Task: estimate the r²SCAN+U result for Fe4ZnF12 (C2/m).
Answer: Néel temperature 201 K, mean-field transition temperature TMF 307 K, θCW -315 K, magnon energy bandwidth 38 meV, fastest spin-wave speed 13 km/s and lowest spin-wave speed c_min 8.6 km/s